r2SCAN+rVV10 predicts that RbTaCl6 (C2/c) has a magnetic moment of 0.00 μB per formula unit.
DFT (PBE) predicts that PtCoMn (#156) (remark: another spin order may be lower) has a magnetic moment of 5.4 μB/formula unit.
r2SCAN+rVV10 gives Cu2PbSiS4 (#152) a total magnetic moment of 0.00 μB/formula unit.
r2SCAN+rVV10 predicts that Cd2Hg2TeSe3 (#115) has a total spin moment per formula unit of 0.00 μB.
r2SCAN+rVV10 predicts that Ni2RaSb2 (#12) has a net magnetic moment of 0.00 μB/formula unit.
r2SCAN meta-GGA predicts that Mn2Pt8Si3 (I4/mmm) has a net magnetic moment of 0.00 μB/formula unit.
HSE06 hybrid DFT predicts that OsZrBa3O7 (#107) (remark: another spin order may be lower) has a magnetic moment per formula unit of 2.00 μB.
r2SCAN meta-GGA predicts that Ga2CoY (#65) has a magnetic moment of 0.00 μB per formula unit.
DFT-LDA predicts that MnCa2N2 (#12) (remark: not the ground state) has a total magnetic moment per formula unit of 0.88 μB.
SCAN predicts that TiAg (Pm-3m) (remark: doubtful; another spin order may be lower) has a total spin moment of 1.23 μB/formula unit.
DFT (PBE) predicts that NH3BH3 (Pmn21) has a total magnetic moment of 0.00 μB per formula unit.
r2SCAN meta-GGA gives Mg14GdLiSe16 (#139) (remark: the magnetic order is undecided) a net moment of 1.00 μB/formula unit.
DFT (PBEsol) gives PdFe (#221) (remark: not the ground state) a total spin moment per formula unit of 3.40 μB.
r2SCAN meta-GGA gives CoF2 (#164) a total magnetic moment of 1.5 μB/formula unit.
r2SCAN+rVV10 gives W3O13P2 (#2) (remark: the magnetic order is undecided) a magnetic moment of 1.37 μB per formula unit.
r2SCAN meta-GGA gives Ag2CdTiTe4 (I-42m) a net moment per formula unit of 0.00 μB.
DFT (PBE) gives Bi2HgK4 (#166) a total magnetic moment per formula unit of 0.00 μB.
r2SCAN meta-GGA gives VTi5C3 (#12) a total magnetic moment of 0.00 μB per formula unit.
r2SCAN+rVV10 predicts that Sn2CsBr5 (#46) has a net magnetic moment of 0.00 μB/formula unit.
r2SCAN meta-GGA predicts that CaSrKNF2 (#156) has a total spin moment per formula unit of 0.00 μB.
r2SCAN meta-GGA gives NiCo14Ge (#38) a total spin moment of 24.86 μB/formula unit.
DFT (PBEsol) gives Ir2LuB2 (#139) a net moment per formula unit of 0.00 μB.
r2SCAN meta-GGA predicts that WTi4N4 (#87) has a magnetic moment of 0.00 μB/formula unit.
DFT (PBEsol) gives Al5CuTi2 (#47) a net magnetic moment per f.u. of 0.00 μB.
r2SCAN meta-GGA predicts that SnGe2N2 (Cmc21) has a net magnetic moment of 0.00 μB per formula unit.
SCAN+rVV10 predicts that Heusler InCu2Mn has a magnetic moment of 3.99 μB per formula unit.
r2SCAN meta-GGA gives Cu5BaSe4 (#82) a total magnetic moment per formula unit of 0.00 μB.
r2SCAN+rVV10 predicts that Al3CsF10 (#71) has a total spin moment of 0.00 μB/formula unit.
AM05 predicts that PdNi2Co4Fe (#6) (remark: another spin order may be lower) has a total magnetic moment per formula unit of 11.05 μB.
r2SCAN+rVV10 predicts that PS3 (#5) has a net magnetic moment of 0.00 μB/formula unit.
WC predicts that Mn2Zn2N (P4/mmm) (remark: doubtful; other calculations of this phase find no net moment) has a total magnetic moment of 4.12 μB per formula unit.
r2SCAN meta-GGA predicts that Eu2PBr (#166) has a magnetic moment per formula unit of 14.0 μB.